r2SCAN gives orthorhombic HfTi5Fe6 in Cmmm, orthorhombic a mean interband ε2 from 800 to 2500 nm of 19.